First-principles data

KIn2NpI6 (R3) by r²SCAN+rVV10 → formation energy -1.06 eV/atom
Ti2B2C (P6_3/mmc) by DFT (r2SCAN) → formation energy -1.05 eV/atom
AgNiAu3Sn (R3m) by DFT (r2SCAN) → formation energy 0.10 eV/atom
BaLuCuS2Se (Cmcm) by PET-OMat-S (machine-learned potential) → formation energy -1.63 eV/atom
Au3PS4 (P-43m) by hybrid DFT (HSE06) → formation energy 0.04 eV/atom
La2STeH2 (P-3m1) by RPA@r²SCAN (remark: doubtful: it includes the strain energy of another functional's geometry) → formation energy -1.60 eV/atom
SrPdS (I4_1md) by DFT-PBEsol → formation energy -1.26 eV/atom
MoCrB3 (Cmcm) by DFT (r2SCAN) → formation energy -0.38 eV/atom
AuZn2Ga (P4/mmm) by DFT-PBEsol → formation energy -0.12 eV/atom
GaAlAsBi (P3m1) by hybrid DFT (HSE06) (remark: doubtful: it includes the strain energy of another functional's geometry) → formation energy -0.23 eV/atom
WTa3S8 (P-6m2) by hybrid DFT (HSE06) (remark: doubtful: it includes the strain energy of another functional's geometry) → formation energy -1.06 eV/atom
BaNi3Se4 (P2) by DFT (r2SCAN) → formation energy -0.74 eV/atom